First-principles data

When a (110)-oriented surface of Ca5Mg4Rh4 (#87) (terminated by a half-occupied layer of Ca, with Ca and Rh beneath) is calculated with DFT-r2SCAN, the surface energy per unit area is 0.85 J/m2.

We ran r2SCAN+rVV10 on AgPd2Te4 (#10) and found that its interband contribution to ε_2 at 3 eV is 7.1 and its interband contribution to ε_2 at 5 eV is 5.9.

When Pd4CuIn (#12) is calculated with DFT-r2SCAN, the ρλ product along the least favorable axis is 11.6 ×10⁻¹⁶ Ω m².

We ran r2SCAN+rVV10 on RbNa2BiI6 (#146) and found that its electric field gradient V_zz at Rb is 1.37 ×10²¹ V/m², its (V_xx − V_yy)/V_zz at the Rb site is 0.00, its magnitude of the Rb quadrupole coupling constant is 4.42 MHz, its frequency of the uppermost Rb NQR line is 2.21 MHz, its electric field gradient V_zz at Bi is -1.46 ×10²¹ V/m² and its (V_xx − V_yy)/V_zz at the Bi site is 0.00.

We ran HISS on a (110)-oriented surface of In3As2Sb (#36) (8.6 Å film) and found that its theoretical band gap E_g is 1.82 eV.

When LaMg3Co8 (#160) is calculated with DFT-r2SCAN, the La 5d partial density of states at the Fermi level per eV per La atom is 0.43, the La 4f partial density of states at the Fermi level per eV per La atom is 0.11 and the Co 3d partial density of states at the Fermi level per eV per Co atom is 0.93.

When holes in double perovskite LiBa2ReO6 is calculated with r2SCAN + SOC, the max. power factor/τ (T = 300 K) is 37 ×10¹⁰ W/(m K² s), the max. power factor/τ (T = 600 K) is 57 ×10¹⁰ W/(m K² s) and the max. power factor/τ (T = 900 K) is 62 ×10¹⁰ W/(m K² s).

When Hf4C3O (#166) is calculated with SevenNet-0 (machine-learned potential), the polycrystalline shear modulus in the Voigt-Reuss-Hill approximation is 108.1 GPa, the Young's modulus (Voigt–Reuss–Hill average) is 279.7 GPa, the stiffness matrix element C11 is 384.7 GPa, the stiffness matrix element C12 is 161.9 GPa, the stiffness matrix element C13 is 150.6 GPa and the stiffness matrix element C33 is 344.5 GPa.

When NaLiZnO2 (#156) (-2.4% uniaxial strain along [0001]) is calculated with DFT-r2SCAN, the CBM effective mass is 0.31 mₑ.

We ran r2SCAN shifted to the HSE06 gap on CuIn2S3Cl (#166) and found that its refractive index perpendicular to the c axis at 589 nm is 2.78 and its index of refraction along c at a wavelength of 589 nm is 2.60.

When Sr10CoFe4Mo5O30 (P1) is calculated with r2SCAN+U, the m*_DOS (electrons) is 2.6 mₑ, the effective DOS N_c (T = 300 K) is 1.1e+20 per cm³, the energy offset of the next same-spin conduction band is 0.01 eV, the energy separation to the opposite-spin conduction band minimum is 0.20 eV, the m_h is 3.1 mₑ and the density-of-states mass m_d* for holes is 5.3 mₑ.

When the 119Sn Mössbauer spectrum of Sn2VF6 (#12) is calculated with r2SCAN+rVV10, the isomer shift (IS) at the Sn site relative to CaSnO3 or SnO2 is 3.90 mm/s, the QS(Sn) is 1.42 mm/s, the electric field gradient V_zz at Sn is -16.8 ×10²¹ V/m² and the (V_xx − V_yy)/V_zz at the Sn site is 0.34.